According to r2SCAN, Ba6RhPtAg (space group P-31c, trigonal) has a DOS(E_F) (with SOC) of 0.56 per eV per atom. According to r2SCAN, the VMn2NiP2 (001) surface (space group Pmc21, orthorhombic) (terminated by half a plane of V, with Mn beneath) has an averaged surface energy E_surf of 1.82 J m⁻² and a half the trace of the mean surface stress tensor (tensile positive) of -0.3 N/m. According to r2SCAN, Ti6C2O (space group P42/mnm) has a σ_abs/V for a small spherical nanoparticle in water at λ = 400–700 nm of 14 μm²/μm³ and a σ_abs/V for a small spherical nanoparticle in water at λ = 700–1350 nm of 6.2 μm²/μm³. According to HSE06+SOC, conduction electrons in orthorhombic LiGaS2 has a (S²σ/τ)_max at T = 300 K of 18 ×10¹⁰ W/(m K² s), a (S²σ/τ)_max at T = 600 K of 34 ×10¹⁰ W/(m K² s) and a (S²σ/τ)_max at T = 900 K of 50 ×10¹⁰ W/(m K² s). According to r²SCAN+SOC, DyIrSi3 (space group I4mm, tetragonal) (remark: The undoped crystal's own electrons and holes change the coefficient by 10 μV/K or more up to 10²¹ per cm³ at 300 K, up to 10²¹ at 600 K and up to 10²¹ at 900 K, and the second set's often at heavier doping and lower temperature too. Those values hang on the overlap, and on giving electrons and holes the same relaxation time. In the DFT code and without spin-orbit coupling, HSE06 gives these bands no gap) has a S (undoped, τ ∝ 1/DOS, 300 K) of 7 μV K⁻¹, a S (undoped, τ ∝ 1/DOS, 600 K) of 11 μV K⁻¹ and a S (undoped, τ ∝ 1/DOS, 900 K) of 14 μV K⁻¹. At the PBEsol level, a thin (0001)-oriented layer of Fe (ca. 8 Å thick, outermost iron exchanged for indium) shows a density of states within about 0.2 eV of the Fermi energy of 0.926 states/eV per atom, a spin polarization P close to the Fermi level of 5.45 % and a maximum spin magnetic moment on a single atom of 0.871 μB. At the r2SCAN level, ZrCoRuSn (space group F-43m, cubic) shows a lightness (L*) of 75 and a color parameter b* of 0.00. According to r2SCAN, SrNiSn3 (space group I4mm, tetragonal) has a SC transition temperature (mu star = 0.10) of 0.13 K and a SC transition temperature (mu star = 0.16) of 0.00 K. At the r²SCAN with HSE06 band edges level, vanadium replacing Mg in SrMg3TiN4 (space group I41/a, tetragonal) (Wyckoff position 16f (0.02, 0.41, 0.06), at the chemical potential limit most favorable to the defect) shows a charge-state +3 formation energy (E_F at the VB maximum) of -4.88 eV, a charge-state +2 formation energy (E_F at the VB maximum) of -3.16 eV, a charge-state +1 formation energy (E_F at the VB maximum) of -1.15 eV, a charge-state 0 formation energy (E_F at the VB maximum) of 1.80 eV, a charge-state -1 formation energy (E_F at the VB maximum) of 4.95 eV and a charge-state -2 formation energy (E_F at the VB maximum) of 8.49 eV. According to LDA, NbIrPb (space group F-43m, cubic) (remark: doubtful) has a hole effective mass (harmonic mean over directions) of 0.360 m₀. According to HSE06, LaAuSi (space group P63/mmc, hexagonal) has a density of states within about 0.2 eV of the Fermi energy of 0.353 states/eV per atom. According to r2SCAN, CaSc2Se4 (space group Cmcm, orthorhombic) has a V/N of 23.8 Å³ per atom. According to r²SCAN shifted to the HSE06 gap, Ca2LaTaO6 (space group C2/m) has a refractive index n (λ → ∞) of 1.97, an ε_inf of 3.90, a 589 nm refractive index of 2.01, a birefringence Δn at long wavelengths of 0.030, an optical anisotropy Δn (589 nm) of 0.033 and a constringence of 35. According to HSE06, IrRh7 (space group Fm-3m, cubic) has a density of states within about 0.2 eV of the Fermi energy of 0.904 states/eV per atom. According to r2SCAN, CaLa3O4Se3 (space group Amm2, orthorhombic) has an interband part of Im ε(ω) at a photon energy of 0.5 eV of 0.40, an interband part of Im ε(ω) at a photon energy of 0.75 eV of 0.43, an interband part of Im ε(ω) at a photon energy of 1 eV of 9.8, an interband part of Im ε(ω) at a photon energy of 1.25 eV of 10, an interband part of Im ε(ω) at a photon energy of 1.5 eV of 5.6 and an interband part of Im ε(ω) at a photon energy of 2 eV of 1.1. At the r2SCAN level, CaGeCl4 (space group C2/m) shows a hole effective mass (harmonic mean over directions) of 1.187 m₀. At the r²SCAN+rVV10 level, Li replacing Mo in MoP2 (space group Cmc21, orthorhombic) (1 out of 12) shows a density of states within about 0.4 eV of the Fermi energy of 0.194 states/eV per atom. At the r2SCAN level, CaZnAl3 (space group I4mm) shows a ρλ along the worst axis of 64.5 ×10⁻¹⁶ Ω m². According to SCAN, LaHF2 (space group R3m) (remark: doubtful: it includes the strain energy of another functional's geometry) has a heat of formation of -3.13 eV atom⁻¹. According to HSE06, the CrTa2O6 (100) surface (space group P42/mnm, tetragonal) (terminated by 3 O, with CrTa2 beneath, from the bulk band edges) has a surface ionization energy of 5.64 eV. According to r2SCAN, Zn2(BO3)(OH) (space group P21, monoclinic) has an average Bader volume of Zn of 11.1 Å^3, an average Bader volume of H of 2.1 Å^3, an average Bader volume of B of 1.7 Å^3 and an average Bader volume of O of 16.6 Å^3. According to r2SCAN, a-Fe56Co24B20 (remark: a learned potential made the glass) has a mass per unit volume of 7.63 g/cm3. According to r2SCAN, K4CaF6 (space group R-3c, rhombohedral) has a V/N of 17.9 Å³ per atom. According to LDA+U, Cs2NaCrF6 (space group Fm-3m, cubic) has a net magnetic moment μ of 0.30 μ_B/atom.